MoNbS3Se (#156) by GFN1-xTB (tight binding) => unit-cell volume (Z = 1) 103.8 Å³, volume per atom 17.30 Å³
AlGaIn2P3Sb (#8) by PET-OMAD-S (machine-learned potential) => conventional cell volume 395.4 Å³, number of formula units Z 2
FeAl (Pm-3m) by MACE-MPA-0 (machine-learned potential) => volume of the unit cell 23.33 Å³, number of atoms in the cell 2, volume per atom 11.67 Å³
AgLi2Na2Cl3Br2 (#44) by DFT-PBEsol => conventional cell volume 418.5 Å³, number of atoms in the cell 20
NiFeO2 (#74) by PET-OMat-S (machine-learned potential) => volume of the unit cell (32 atoms) 320.6 Å³
Sc2Ti2WIn (P4/mmm) by DFT-PBEsol => cell volume V 114.1 Å³, number of formula units Z 1
SiIn (#119) by PET-OMAD-S (machine-learned potential) => volume of the unit cell 83.00 Å³, number of formula units Z 2
ZnSnPb5Se7 (#160) by DFT (r2SCAN) => volume of the conventional unit cell (hexagonal axes) 1166 Å³, number of formula units Z 3